With r²SCAN+rVV10, we obtain for AuNbS₃ (P2₁/m) a CB effective mass mn* within the layers of 0.51 m₀, a density-of-states mass of conduction electrons of 0.93 m₀, a NC (300 K) of 2.2e+19 cm⁻³, an E_CB2 − E_CB1 of 0.01 eV, a hole effective mass of 0.29 m₀ and an in-plane hole mass of 0.20 m₀. With DFT (r2SCAN), we obtain for Nb₆IrAl (Pm-3) a shear modulus G of 94.8 GPa, a Young's modulus of 246 GPa, a transverse contraction ratio of 0.30, a volumetric mass density of 9.39 g/cm^3, a bulk modulus (K) of 200 GPa and an AU of 0.33. With DFT (PBEsol), we obtain for the neutral hydrogen interstitial (Hᵢ) in Si₁₁C₃ (Cm) (42-atom host supercell, C-rich regime) a ΔEf of 0.17 eV. Calculations on Ti4CoZn (P4/mmm) with DFT (r2SCAN) yield an imaginary part of the dielectric constant due to interband transitions at 0.5 eV of 49, an imaginary part of the dielectric constant due to interband transitions at 0.75 eV of 38, an imaginary part of the dielectric constant due to interband transitions at 1 eV of 37, an imaginary part of the dielectric constant due to interband transitions at 1.25 eV of 32, an imaginary part of the dielectric constant due to interband transitions at 1.5 eV of 27 and an imaginary part of the dielectric constant due to interband transitions at 2 eV of 29. With r²SCAN+rVV10, we obtain for (NO₂)TaF₆ (Cmmm) a theoretical band gap of 4.34 eV. With r²SCAN+U, we obtain for YCu3Pd4O12 (Im-3) an abs. cross section per particle volume (small sphere in water, 400–700 nm) of 14 μm²/μm³ and an abs. cross section per particle volume (small sphere in water, 700–1350 nm) of 3.2 μm²/μm³. Calculations on V6CoAl (Pm-3) with DFT (r2SCAN) yield a bulk elastic modulus of 199 GPa. Calculations on MgNb₄VO₁₂ (P1) with r²SCAN+U yield a site-averaged V spin moment (incl. induced contributions) of 3 Bohr magnetons. With DFT (r2SCAN), we obtain for CaNiAl₄ (Pmma) (remark: metallic, and in good metals electrons carry most of the heat) a K/μ of 1.23, a longitudinal wave velocity of 7.10 km/s, a shear wave velocity of 4.43 km/s, an average speed of sound of 4.89 km/s, a TD of 561 K and a lower limit of lattice thermal conductivity of 1.3 W/(m K). With GW (G0W0 from r²SCAN), we obtain for NaBiTeS (F-43m) (start: r²SCAN) a theoretical band gap of 2.12 eV. Calculations on LaMn₄Si₂ (Cmmm) with DFT (r2SCAN) yield a lanthanum 5d occupation number per atom of 2.4, an occupied La 5d band centre relative to EF of -2.57 eV, a lanthanum 4f occupation number per atom of 0.2, an occupied La 4f band centre relative to EF of -2.00 eV, a manganese 3d occupation number per atom of 5.5 and an occupied Mn 3d band centre relative to EF of -3.39 eV. With DFT (PBEsol), we obtain for Cd₇S₂Te₅ (R3m) a lowest zone-centre optic mode frequency (negative when imaginary) of 17.02 1/cm, an orientation-averaged phonon thermal conductivity at 300 K of 2.969 W/(m K), a κL perpendicular to c at 300 K of 3.039 W/(m K), a c-axis component of the lattice thermal conductivity tensor at 300 K of 2.830 W/(m K) and a direction-averaged lattice contribution to the thermal conductivity at 300 K with every element isotopically pure of 3.002 W/(m K). With DFT (r2SCAN), we obtain for Mg₂MnPd₆ (P4₂/mnm) a Mn 3d partial density of states at the Fermi level per eV per Mn atom of 0.20 and a Pd 4d partial density of states at the Fermi level per eV per Pd atom of 0.23. With DFT (r2SCAN), we obtain for Cs2Pd(CO3)2 (C2/m) an energy above the hull (EAH) of 4 meV per atom, an E_coh per atom of 4.97 eV atom⁻¹ and a volumetric mass density of 4.19 g/cm^3. With r²SCAN+rVV10 and r²SCAN, we obtain for LaBiS₃ (P2₁/m) a ν of the strongest IR band of 127 1/cm, an intensity of the strongest IR band of 983 km/mol, an IR intensity summed over all modes of 3902 km/mol and a wavenumber of the highest-lying longitudinal polar phonon of 349 1/cm. With DFT (r2SCAN), we obtain for the (0001) ScWSi surface (P-62m) a γ_surf of 2.19 J/m^2. With DFT (r2SCAN), we obtain for SrTaF6 (R-3m) an average QTAIM atomic volume of Sr of 17.9 Å3, an average QTAIM atomic volume of Ta of 11.4 Å3 and an average QTAIM atomic volume of F of 17.6 Å3. Calculations on MoCr₄ (I4/m) with DFT (r2SCAN) yield an ωp of 3.36 eV, a root mean square (RMS) electron velocity on the Fermi surface of 5.08 ×10⁵ m/s, a bulk resistivity × electron mean free path of 22.9 ×10⁻¹⁶ Ω m², a ħω_p,min of 3.18 eV, a maximum plasma frequency of 3.69 eV and a resistivity–mean free path product along the best axis of 19.2 ×10⁻¹⁶ Ω m². With DD-RSH-CAM, we obtain for O vacancy in MgNb2O6 (Pbcn) (site 8d at 0.08 0.12 0.59) (remark: further charges may be stable) a luminescence band width at 300 K for capture of a hole by the defect with charge +1 of 0.79 eV. Calculations on ZnTa₂O₆ (P321) with DFT (r2SCAN) yield an εs of 40.2. As measured, ZnTa2O6 (Pbcn) has a static permittivity of 38 (ceramic, 298 K). With r²SCAN+rVV10, we obtain for half-Heusler TiPtGe (F-43m) a volumetric mass density of 10.05 g/cm^3, a decomposition energy ΔEd (compound minus competing phases) of -211 meV per atom and an E_coh per atom of 5.99 eV atom⁻¹. With SCAN, we obtain for Hf₄TiSe₈Te₂ (P3m1) a density of states within about 0.4 eV of the Fermi energy of 0.254 states/eV per atom. With DFT (r2SCAN), we obtain for Ag₂B₂SeS₃ (C2) an elastic stiffness constant C44 of 25.2 GPa, an elastic stiffness constant C55 of 25.6 GPa, an elastic stiffness constant C66 of 30.7 GPa, an elastic stiffness constant C15 of -10.4 GPa, an elastic stiffness constant C25 of 2.0 GPa and an elastic stiffness constant C35 of -3.4 GPa. With HSE06 + SOC, we obtain for free holes in BiAsTeSe₂ (R3m) a S (300 K, doping 1e+18 cm⁻³) of 333 μV K⁻¹, a S (300 K, doping 1e+19 cm⁻³) of 203 μV K⁻¹, a S (300 K, doping 1e+20 cm⁻³) of 140 μV K⁻¹ and a S (300 K, doping 1e+21 cm⁻³) of 40 μV K⁻¹.